According to r2SCAN+rVV10, P42/mnm RuO2(110) on Pmn21 Cu2HgSiSe4(010) has a minimum atom–atom distance between film and substrate of 1.89 Å and an interface dipole barrier of 0.72 eV.

According to r2SCAN+rVV10, the NbP(001) (I41md)/ZrMo2(100) (Fd-3m) interface has a minimum atom–atom distance between film and substrate of 2.51 Å.

At the r2SCAN+rVV10 level, the TiAl3(112) (I4/mmm)/AlInN2(010) (Pmc21) [wurtzite (10-10)] interface shows a minimum atom–atom distance between film and substrate of 1.97 Å and an interface dipole barrier of 0.39 eV.

According to r2SCAN+rVV10, P41212 TeO2(110) on C2/c SrGeO3(10-1) has a minimum atom–atom distance between film and substrate of 2.05 Å.

At the r2SCAN+rVV10 level, the HfSiS(001) (P4/nmm)/Rb2PtC2(10-10) (P-3m1) interface shows a minimum atom–atom distance between film and substrate of 3.22 Å and an interface dipole barrier of 2.87 eV.

At the r2SCAN+rVV10 level, Fm-3m TaN(100) on I4/mmm Ba2ZrO4(001) shows a minimum atom–atom distance between film and substrate of 2.17 Å and an interface dipole barrier of 3.75 eV.

According to r2SCAN+rVV10, the LaMg3(111) (Fm-3m)/Na2O(111) (Fm-3m) interface has a minimum atom–atom distance between film and substrate of 2.22 Å and an interface dipole barrier of 1.92 eV.

According to r2SCAN+rVV10, P41212 SiO2(100) on F-43m ZnTe(110) has a minimum atom–atom distance between film and substrate of 1.84 Å.

At the r2SCAN+rVV10 level, the Ag(110) (Fm-3m)/Ag2BaSnS4(100) (I222) interface shows a minimum atom–atom distance between film and substrate of 2.44 Å and an interface dipole barrier of -0.758 eV.

At the r2SCAN+rVV10 level, the Ta3Al2C(110) (P4132)/RbLuS2(0001) (R-3m) interface shows a minimum atom–atom distance between film and substrate of 3.31 Å and an interface dipole barrier of 2.68 eV.

According to r2SCAN+rVV10, the BP(100) (F-43m)/GdNbO4(110) (C2/c) interface has a minimum atom–atom distance between film and substrate of 1.36 Å and an interface dipole barrier of 2.83 eV.

At the r2SCAN+rVV10 level, P63/mmc Ti2AlN(0001) on I41/amd BaCu2O2(100) shows a minimum atom–atom distance between film and substrate of 2.00 Å and an interface dipole barrier of 2.79 eV.

According to r2SCAN+rVV10, the In2O3(100) (Ia-3)/GeAsSe(001) (Pnna) interface has a minimum atom–atom distance between film and substrate of 1.80 Å.

At the r2SCAN+rVV10 level, Fm-3m TiN(100) on R-3m Ba3Nb2O8(0001) shows a minimum atom–atom distance between film and substrate of 2.20 Å.

According to r2SCAN+rVV10, the HoTl(110) (Pm-3m)/Gd2O3(110) (Ia-3) interface has a minimum atom–atom distance between film and substrate of 2.16 Å and an interface dipole barrier of 2.83 eV.

At the r2SCAN+rVV10 level, the Mo3Te4(01-12) (R-3)/ZrO2(100) (P42/nmc) interface, coincidence cell 2 shows a minimum atom–atom distance between film and substrate of 2.09 Å and an interface dipole barrier of 1.32 eV.

According to r2SCAN+rVV10, the V3B4(112) (Immm)/Cs2O(0001) (R-3m) interface has a minimum atom–atom distance between film and substrate of 3.52 Å and an interface dipole barrier of 3.21 eV.

According to r2SCAN+rVV10, I4/mmm La2BiO2(101) on Fm-3m HfO2(111) has a minimum atom–atom distance between film and substrate of 1.90 Å and an interface dipole barrier of -1.23 eV.

At the r2SCAN+rVV10 level, the TiC(100) (Fm-3m)/SiC2N4(100) (Pn-3m) interface shows a minimum atom–atom distance between film and substrate of 1.87 Å and an interface dipole barrier of -2.28 eV.

According to r2SCAN+rVV10, the Zr(10-11) (P63/mmc)/MoTe2(0001) (P63/mmc) interface has a minimum atom–atom distance between film and substrate of 2.85 Å and an interface dipole barrier of -0.518 eV.

At the r2SCAN+rVV10 level, R-3c LaAlO3(01-12) on I4/mmm Sr2TiO4(001) shows a minimum atom–atom distance between film and substrate of 2.35 Å.

At the r2SCAN+rVV10 level, the Nb2O5(100) (C2/c)/Al6Ge5(10-11) (R-3c) interface shows a minimum atom–atom distance between film and substrate of 1.78 Å.

At the r2SCAN+rVV10 level, the YB2(11-20) (P6/mmm)/Cu2CdGeSe4(001) (I-42m) interface shows a minimum atom–atom distance between film and substrate of 2.02 Å and an interface dipole barrier of -1.53 eV.

According to r2SCAN+rVV10, the NiAl(110) (Pm-3m)/Bi2O2Se(103) (I4/mmm) interface has a minimum atom–atom distance between film and substrate of 1.81 Å.